## Lu6FeSb2 [P-62m, #189]
r²SCAN results
resistivity–mean free path product along the worst axis: 38.0 ×10⁻¹⁶ Ω m²
current spin polarization: 32 %

## SmMg2Cu9 [P6_3/mmc, #194]
r²SCAN results
resistivity–mean free path product along the worst axis: 21.6 ×10⁻¹⁶ Ω m²

## VMo2B2 [P4/mbm, #127]
r²SCAN results
resistivity–mean free path product along the worst axis: 16.5 ×10⁻¹⁶ Ω m²

## YPt4Zn8 [I4/mmm, #139]
r²SCAN results
resistivity–mean free path product along the worst axis: 16.4 ×10⁻¹⁶ Ω m²

## YWN2 [Pnma, #62]
r²SCAN results
resistivity–mean free path product along the worst axis: 115 ×10⁻¹⁶ Ω m²

## CaAg10In2 [Fmmm, #69]
r²SCAN results
resistivity–mean free path product along the worst axis: 17.0 ×10⁻¹⁶ Ω m²

## D019 YAl3
r²SCAN results
resistivity–mean free path product along the worst axis: 26.6 ×10⁻¹⁶ Ω m²

## Ba2Pd4GaSb3 [P-4m2, #115]
r²SCAN results
resistivity–mean free path product along the worst axis: 40.3 ×10⁻¹⁶ Ω m²

## SrRhZn2 [Cmcm]
r²SCAN results
resistivity–mean free path product along the worst axis: 33.6 ×10⁻¹⁶ Ω m²

## YRhGe2 [Immm, #71]
r²SCAN results
resistivity–mean free path product along the worst axis: 69.8 ×10⁻¹⁶ Ω m²

## CeNi2Ge2 [I4/mmm, #139]
r²SCAN results
resistivity–mean free path product along the worst axis: 15.0 ×10⁻¹⁶ Ω m²

## MoPt12Al3 [P4/mmm, #123]
r²SCAN results
resistivity–mean free path product along the worst axis: 33.9 ×10⁻¹⁶ Ω m²
current spin polarization: 13 %

## Ta5Mo4Fe [P4/mmm, #123]
r²SCAN results
resistivity–mean free path product along the worst axis: 24.0 ×10⁻¹⁶ Ω m²

## SrGa3Ge [I4mm, #107]
r²SCAN results
resistivity–mean free path product along the worst axis: 65.1 ×10⁻¹⁶ Ω m²

## RuB [P63/mmc]
r²SCAN results
resistivity–mean free path product along the worst axis: 44.3 ×10⁻¹⁶ Ω m²

## Cs7O [P-6m2, #187]
r²SCAN results
resistivity–mean free path product along the worst axis: 69.7 ×10⁻¹⁶ Ω m²

## Ca3Ni7Cu2 [R-3m]
r²SCAN results
resistivity–mean free path product along the worst axis: 22.5 ×10⁻¹⁶ Ω m²
current spin polarization: 10 %

## Ag14ZnIn [Amm2, #38]
r²SCAN results
resistivity–mean free path product along the worst axis: 11.8 ×10⁻¹⁶ Ω m²

## La4Zn3Sb8 [I-42m, #121]
r2SCAN+rVV10 results
resistivity–mean free path product along the worst axis: 158 ×10⁻¹⁶ Ω m²

## VRh3In2 [P4/mmm, #123]
r²SCAN results
resistivity–mean free path product along the worst axis: 28.1 ×10⁻¹⁶ Ω m²

## PuOs3B2 [P6/mmm, #191]
r²SCAN results
resistivity–mean free path product along the worst axis: 15.9 ×10⁻¹⁶ Ω m²

## Ag2PS5 [Cm, #8]
r2SCAN+rVV10 results
resistivity–mean free path product along the worst axis: 335 ×10⁻¹⁶ Ω m²

## Ca3ZrRh4 [P4/mmm, #123]
r²SCAN results
resistivity–mean free path product along the worst axis: 15.4 ×10⁻¹⁶ Ω m²

## NiPd4Se8 [R-3m, #166]
r²SCAN results
resistivity–mean free path product along the worst axis: 65.6 ×10⁻¹⁶ Ω m²
current spin polarization: 25 %